formula & symmetry & case & expt. & theory & remark & result \\
\hline
CaZn2(BO3)2 & P-3 & - & - & r²SCAN+rVV10 & - & EFG tensor eigenvalue V$_{zz}$ for O 6.76 ×10²¹ V/m²; quadrupole asymmetry parameter for oxygen 0.73; absolute value of eQV_zz/h at the oxygen nucleus 4.18 MHz; highest ν$_{NQR}$(O) 1.16 MHz \\
CO$_2$ & P6$_3$22, hexagonal & - & CO2 (solid, Pa-3): density = 1564 kg/m³ (194.25 K, solid at equilibrium with its vapour) & GGA-PBEsol & - & D$_{calc}$ 2.781 g/cm³; ⟨d$_{NN}$⟩ 1.380 Å; cell length a 4.081 Å; unit-cell edge length c 7.289 Å; average nearest-neighbor distance at the 4-coordinate C site 1.388 Å \\
CeFeC$_2$ & Cc, monoclinic & - & - & HISS & - & calculated direct gap E$_g$,dir 0.612 eV \\
YBiO$_3$ & R3c, rhombohedral & Fe substituting for Y (FeY), at the allowed chemical potentials that minimize its formation energy & - & r²SCAN with HSE06 band edges & further charges may be stable & defect formation energy ΔH$_D$,q (q = -1, E$_F$ = E$_V$) 3.82 eV; defect formation energy ΔH$_D$,q (q = -2, E$_F$ = E$_V$) 7.34 eV \\
CsFeMo2O8 & P-3 & - & - & r²SCAN+U & - & electron band mass 4.20 m_e \\
CaRuIn$_4$ & Cmcm, orthorhombic & - & - & r²SCAN & - & average QTAIM atomic volume of Ca 15.1 Å³; average QTAIM atomic volume of Ru 23.1 Å³; average QTAIM atomic volume of In 25.6 Å³ \\
ordered Zr$_{0.2}$Ti$_{0.8}$Ru & P4/mmm, tetragonal & - & - & r²SCAN & - & CIE 1976 lightness 81; CIELAB a* 1; CIELAB yellow-blue coordinate b* -3; colour coordinate C* (CIELAB) 3 \\
ScGa2Te4 & R-3m & - & - & r²SCAN+rVV10 & - & D$_{calc}$ 5.39 g/cm³; decomposition energy ΔE$_d$ (compound minus competing phases) 87 meV per atom; cohesive energy 3.59 eV atom⁻¹; DOS at the Fermi level 0.43 per eV per atom \\